DFT results

compound, symmetry, system, theory, remark, result
ThSiSe, No. 139, holes, r²SCAN+SOC, "The undoped crystal's own electrons and holes change the coefficient by 10 μV/K or more up to 10²⁰ per cm³ at 300 K, up to 10²¹ at 600 K and up to 10²¹ at 900 K, and the second set's often at heavier doping and lower temperature too. Those values hang on the overlap, and on giving electrons and holes the same relaxation time. r2SCAN can close a real gap. HSE06 gives these bands no gap", Seebeck coefficient at 600 K (doping 1e+20 per cm³) 38 μV/K; Seebeck coefficient at 600 K (doping 1e+21 per cm³) 45 μV/K
BPSe4, I-4, holes, r²SCAN+SOC, -, Seebeck coefficient at 600 K (doping 1e+18 per cm³) 529 μV/K; Seebeck coefficient at 600 K (doping 1e+19 per cm³) 335 μV/K; Seebeck coefficient at 600 K (doping 1e+20 per cm³) 177 μV/K; Seebeck coefficient at 600 K (doping 1e+21 per cm³) 112 μV/K
double perovskite Ca2AlNbO6, -, holes, r²SCAN+SOC, -, Seebeck coefficient at 600 K (doping 1e+18 per cm³) 861 μV/K; Seebeck coefficient at 600 K (doping 1e+19 per cm³) 663 μV/K; Seebeck coefficient at 600 K (doping 1e+20 per cm³) 465 μV/K; Seebeck coefficient at 600 K (doping 1e+21 per cm³) 268 μV/K
GaSbS3, Pnma, electrons, HSE06+SOC, -, Seebeck coefficient at 600 K (doping 1e+18 per cm³) -532 μV/K; Seebeck coefficient at 600 K (doping 1e+19 per cm³) -336 μV/K; Seebeck coefficient at 600 K (doping 1e+20 per cm³) -158 μV/K; Seebeck coefficient at 600 K (doping 1e+21 per cm³) -58 μV/K
Ba2Ag2AsP, No. 187, holes, HSE06+SOC, -, Seebeck coefficient at 600 K (doping 1e+18 per cm³) 453 μV/K; Seebeck coefficient at 600 K (doping 1e+19 per cm³) 266 μV/K; Seebeck coefficient at 600 K (doping 1e+20 per cm³) 117 μV/K
SrZn(CN2)2, No. 63, holes, r²SCAN+SOC, -, Seebeck coefficient at 600 K (doping 1e+18 per cm³) 695 μV/K; Seebeck coefficient at 600 K (doping 1e+19 per cm³) 497 μV/K; Seebeck coefficient at 600 K (doping 1e+20 per cm³) 301 μV/K; Seebeck coefficient at 600 K (doping 1e+21 per cm³) 127 μV/K
MgCdSeS, P3m1, holes, HSE06+SOC, -, Seebeck coefficient at 600 K (doping 1e+18 per cm³) 579 μV/K; Seebeck coefficient at 600 K (doping 1e+19 per cm³) 382 μV/K; Seebeck coefficient at 600 K (doping 1e+20 per cm³) 198 μV/K; Seebeck coefficient at 600 K (doping 1e+21 per cm³) 83 μV/K
galena (PbS), Fm-3m, electrons, r²SCAN+SOC, "The undoped crystal's own electrons and holes change the coefficient by 10 μV/K or more up to 10¹⁸ per cm³ at 300 K, up to 10¹⁹ at 600 K and up to 10¹⁹ at 900 K, and the second set's often at heavier doping and lower temperature too. Those values hang on the gap, and on giving electrons and holes the same relaxation time. r2SCAN usually makes a gap too narrow. HSE06 gives these bands a gap of 0.29 eV", Seebeck coefficient at 600 K (doping 1e+18 per cm³) -53 μV/K; Seebeck coefficient at 600 K (doping 1e+19 per cm³) -199 μV/K; Seebeck coefficient at 600 K (doping 1e+20 per cm³) -108 μV/K
pyrite-type SiP2, Pa-3, holes, r²SCAN+SOC, "The undoped crystal's own electrons and holes change the coefficient by 10 μV/K or more up to 10²¹ per cm³ at 300 K, up to 10²¹ at 600 K and up to 10²¹ at 900 K, and the second set's often at heavier doping and lower temperature too. Those values hang on the overlap, and on giving electrons and holes the same relaxation time. r2SCAN can close a real gap. HSE06 gives these bands no gap", Seebeck coefficient at 600 K (doping 1e+18 per cm³) 13 μV/K; Seebeck coefficient at 600 K (doping 1e+19 per cm³) 13 μV/K; Seebeck coefficient at 600 K (doping 1e+20 per cm³) 14 μV/K; Seebeck coefficient at 600 K (doping 1e+21 per cm³) 14 μV/K
Sr3Al2As4, No. 15, holes, r²SCAN+SOC, -, Seebeck coefficient at 600 K (doping 1e+18 per cm³) 497 μV/K; Seebeck coefficient at 600 K (doping 1e+19 per cm³) 302 μV/K; Seebeck coefficient at 600 K (doping 1e+20 per cm³) 133 μV/K; Seebeck coefficient at 600 K (doping 1e+21 per cm³) 35 μV/K
Sr3Lu2O6, No. 139, holes, r²SCAN+SOC, -, Seebeck coefficient at 600 K (doping 1e+18 per cm³) 756 μV/K; Seebeck coefficient at 600 K (doping 1e+19 per cm³) 558 μV/K; Seebeck coefficient at 600 K (doping 1e+20 per cm³) 360 μV/K; Seebeck coefficient at 600 K (doping 1e+21 per cm³) 171 μV/K
Zn2Sn2AsP3, No. 5, holes, r²SCAN+SOC, "The undoped crystal's own electrons and holes change the coefficient by 10 μV/K or more up to 10¹⁸ per cm³ at 900 K, and the second set's often at heavier doping and lower temperature too. Those values hang on the gap, and on giving electrons and holes the same relaxation time. r2SCAN usually makes a gap too narrow. HSE06 gives these bands a gap of 1.37 eV", Seebeck coefficient at 600 K (doping 1e+18 per cm³) 595 μV/K; Seebeck coefficient at 600 K (doping 1e+19 per cm³) 399 μV/K; Seebeck coefficient at 600 K (doping 1e+20 per cm³) 219 μV/K; Seebeck coefficient at 600 K (doping 1e+21 per cm³) 81 μV/K
Ba2ZnTeO6, No. 225, holes, r²SCAN+SOC, -, Seebeck coefficient at 600 K (doping 1e+18 per cm³) 816 μV/K; Seebeck coefficient at 600 K (doping 1e+19 per cm³) 618 μV/K; Seebeck coefficient at 600 K (doping 1e+20 per cm³) 419 μV/K; Seebeck coefficient at 600 K (doping 1e+21 per cm³) 223 μV/K
Sr3Ga2P4, C2/c, electrons, HSE06+SOC, -, Seebeck coefficient at 600 K (doping 1e+18 per cm³) -631 μV/K; Seebeck coefficient at 600 K (doping 1e+19 per cm³) -435 μV/K; Seebeck coefficient at 600 K (doping 1e+20 per cm³) -256 μV/K; Seebeck coefficient at 600 K (doping 1e+21 per cm³) -117 μV/K
Ba3Zr2O7, I4/mmm, electrons, r²SCAN+SOC, -, Seebeck coefficient at 600 K (doping 1e+18 per cm³) -560 μV/K; Seebeck coefficient at 600 K (doping 1e+19 per cm³) -362 μV/K; Seebeck coefficient at 600 K (doping 1e+20 per cm³) -174 μV/K; Seebeck coefficient at 600 K (doping 1e+21 per cm³) -65 μV/K
ScCu4In, F-43m, electrons, HSE06+SOC, -, Seebeck coefficient at 600 K (doping 1e+18 per cm³) 28 μV/K; Seebeck coefficient at 600 K (doping 1e+19 per cm³) 27 μV/K; Seebeck coefficient at 600 K (doping 1e+20 per cm³) 7 μV/K; Seebeck coefficient at 600 K (doping 1e+21 per cm³) -32 μV/K